Computed values

| formula | space group | system | functional | calculated energy gap [eV] |
|---|---|---|---|---|
| barium calcium lanthanum telluride Ba3CaLa2Te6 | C2/m, no. 12 | - | r2SCAN+rVV10 | 0.00 |
| copper zirconium telluride Cu2ZrTe3 | Imm2, no. 44 | - | r2SCAN | 0.49 |
| Ti2Ta intermetallic | Cmcm, no. 63 | at the lattice parameters of Ti2V | r2SCAN | 0.00 |
| HfSe | I41md | - | HSE06 | 0.16 |
| Ga2S2Te | I41md, no. 109 | - | RS-DDH+SOC | 3.17 |
| Lu2BiSbO6 | R3 | - | HSE06 | 4.43 |
| iridium gallium germanide IrGaGe2 | Cmcm, no. 63 | - | WC | 0.00 |
| Si5C | P3m1, no. 156 | under 2 GPa | SCAN+rVV10 | 0.00 |